Simulation summary

Calculations on Ag2RbSe2Tl (P-3m1) (P-3m1 configuration, 62% heteroatomic pairs) with mBEEF (remark: doubtful: it includes the strain energy of another functional's geometry) yield an energy relative to the P-3m1 order with 25% unlike pairs of 6.094 meV/atom.
With MACE-MPA-0 (machine-learned potential), we obtain for Al4Co2NiPt (Pmm2) a bulk modulus of 185 GPa.
Calculations on GeSiB2As4O13 (P1) with HSE (remark: without LO-TO splitting) yield a top optical phonon of 1379 cm-1.
With r²SCAN+rVV10, we obtain for C12H6Cl2N4O5 (P-1) an electrons per atom (filled shells, C 2p) of 2.7, a band centre from the valence band top (filled shells, C 2p) of -4.88 eV, an electrons per atom (filled shells, H 1s) of 0.7, a band centre from the valence band top (filled shells, H 1s) of -5.68 eV, an electrons per atom (filled shells, O 2p) of 4.4 and a band centre from the valence band top (filled shells, O 2p) of -3.47 eV.
With r²SCAN with spin–orbit coupling, we obtain for p-type carriers in La3O8Re (Cmcm) a Seebeck coefficient at 600 K (doping 1e+18 per cm³) of 806 μV/K, a Seebeck coefficient at 600 K (doping 1e+19 per cm³) of 608 μV/K, a Seebeck coefficient at 600 K (doping 1e+20 per cm³) of 410 μV/K and a Seebeck coefficient at 600 K (doping 1e+21 per cm³) of 212 μV/K.
Calculations on MnSe3SrZn (Cmcm) with r²SCAN (remark: elastically unstable) yield an elastic constant (C44) of -5.8 GPa, an elastic constant (C55) of 26.7 GPa and an elastic constant (C66) of 32.3 GPa.
Calculations on Ir2La5Zn5 (C2/m) with r²SCAN yield a wavelength (dip in reflectance) of 500 nm and a reflectance (dip in reflectance) of 44 %.
Calculations on AlPd2Ti (P4/mmm) with r²SCAN yield a largest spin moment within a sphere of 0.76 μB.
Calculations on Cu2O(110) (Pn-3m)/LaLuO3(001) (Pnma) with r²SCAN+rVV10 yield a shortest distance across of 1.80 Å.
Calculations on Al2CoIr (P4/mmm) with r²SCAN yield a states at the Fermi level per eV per atom of its element (Co 3d) of 0.32, a states at the Fermi level per eV per atom of its element (Ir 5d) of 0.14 and a states at the Fermi level per eV per atom of its element (Al 3p) of 0.096.
Calculations on CeRbSe4Ti (P21/m) with r²SCAN+rVV10 yield a field gradient Vzz (Rb) of 1.76 ×10²¹ V/m², a field gradient's asymmetry (Rb) of 0.72, a quadrupole coupling size (Rb) of 5.67 MHz, a highest NQR line (Rb) of 3.07 MHz, a field gradient Vzz (Ti) of -2.88 ×10²¹ V/m² and a field gradient's asymmetry (Ti) of 0.55.
With r²SCAN, we obtain for Hf2Pd2Sc (P4/mbm) an absorption of a small sphere in water (400 to 700 nm) of 22 μm²/μm³ and an absorption of a small sphere in water (700 to 1350 nm) of 4.4 μm²/μm³.
With r²SCAN+rVV10, we obtain for Tl2SbCl3F2 (P-1) an energy above hull of 5 meV/atom, a cohesive energy of 3.29 eV/atom, a density of 5.73 g/cm³ and a formation energy with spin-orbit coupling of -1.581 eV/atom.
With r²SCAN, we obtain for Au3Mg4 (R-3m) an absorption of a small sphere in water (400 to 700 nm) of 13 μm²/μm³ and an absorption of a small sphere in water (700 to 1350 nm) of 3.0 μm²/μm³.
With revTPSS, we obtain for GaKSe2 (C2/c) a volume of 29 Å³/atom.
With r²SCAN, we obtain for BaCu4S4 (I4/m) a field gradient Vzz (Ba) of 3.46 ×10²¹ V/m², a field gradient's asymmetry (Ba) of 0.00, a quadrupole coupling size (Ba) of 19.8 MHz, a highest NQR line (Ba) of 9.88 MHz, a field gradient Vzz (Cu) of 2.09 ×10²¹ V/m² and a field gradient's asymmetry (Cu) of 0.77.
With r²SCAN, we obtain for Pt3RhSc4 (P4/mmm) a bulk modulus of 151 GPa.
With vdW-DF-cx, we obtain for NaLiCdO2 (P3m1) an energy of formation of -1.5 eV/atom.
With vdW-DF3-opt2, we obtain for Si4GeC3 (Cm) (remark: doubtful: it includes the strain energy of another functional's geometry) an energy of mixing from SiGe and SiC in the C2/m structure of 103.9 meV/atom.
Calculations on interstitial La in La2Zr2O7 (C2/m) with r²SCAN with HSE06 band edges (remark: further charges may be stable) yield a zero phonon line (hole capture at charge +2) of 3.85 eV, a relaxation energy (hole capture at charge +2) of 0.74 eV, a mean phonon energy (hole capture at charge +2) of 61 meV, a lower bound on the Huang Rhys factor (hole capture at charge +2) of 12.2, a classical barrier to nonradiative capture (hole capture at charge +2) of 3.27 eV and an emission peak if radiative (hole capture at charge +2) of 3.11 eV.
Calculations on Ta substituting for Ti in C40 TiSi2 (P6222) (11.1% Ta) with LDA yield a density of states within about 0.4 eV of the Fermi level of 0.381 states/eV per atom.
With r²SCAN+rVV10, we obtain for MoSe2Te4W2 (P3m1) a field gradient Vzz (Mo) of -5.33 ×10²¹ V/m², a field gradient's asymmetry (Mo) of 0.00, a quadrupole coupling size (Mo) of 2.84 MHz and a highest NQR line (Mo) of 0.851 MHz.
Calculations on barium manganese arsenide (I4/mmm) with r²SCAN yield a net moment of 0.0 μB/atom.
Calculations on Al3IrTa2 (P63/mmc) with MACE-MPA-0 (machine-learned potential) (remark: without LO-TO splitting) yield a top optical phonon of 458 cm-1.
Calculations on Ba5CaTe6 (C2/m) with r²SCAN+rVV10 yield a vibrational free energy (50 K) of 14 meV/atom, a vibrational free energy (100 K) of 6 meV/atom, a vibrational free energy (200 K) of -27 meV/atom, a vibrational free energy (298 K) of -71 meV/atom, a vibrational free energy (600 K) of -253 meV/atom and a vibrational free energy (1000 K) of -555 meV/atom.
Calculations on Se3Ti2 (P21/m) with r²SCAN yield a bulk modulus of 55 GPa.
With r²SCAN+rVV10, we obtain for AsBaClSr (R3m) an energy above hull of 20 meV/atom, a cohesive energy of 4.14 eV/atom and a density of 4.19 g/cm³.
Calculations on AlCu2O4Sc (P-3m1) with r²SCAN shifted to the HSE06 gap yield a refractive index at 589 nm (across c) of 2.35 and a refractive index at 589 nm (along c) of 2.11.
With r²SCAN+U, we obtain for FeGaF5 (C2/m) a mean spins with what they induce (Fe) of 4 μB.
With r²SCAN, we obtain for As2S3Sc6Sn (C2/m) a field gradient Vzz (Sn) of 8.33 ×10²¹ V/m², a field gradient's asymmetry (Sn) of 0.48, a field gradient Vzz (As) of 0.75 ×10²¹ V/m², a field gradient's asymmetry (As) of 0.63, a quadrupole coupling size (As) of 5.62 MHz and a highest NQR line (As) of 2.99 MHz.
With HSE06 with spin–orbit coupling, we obtain for mobile electrons in B3InO9Sr3 (R-3) a highest power factor over relaxation time (300 K) of 3.1 ×10¹⁰ W/(m K² s), a highest power factor over relaxation time (600 K) of 8.3 ×10¹⁰ W/(m K² s) and a highest power factor over relaxation time (900 K) of 14 ×10¹⁰ W/(m K² s).
Calculations on amorphous In26.8Al13.2O60 with r²SCAN+rVV10 (remark: a learned potential made the glass) yield a harmonic heat capacity (100 K) of 0.176 J/(g K), a harmonic heat capacity (150 K) of 0.262 J/(g K), a harmonic heat capacity (200 K) of 0.331 J/(g K), a harmonic heat capacity (250 K) of 0.384 J/(g K), a harmonic heat capacity (300 K) of 0.423 J/(g K) and a harmonic heat capacity (400 K) of 0.474 J/(g K).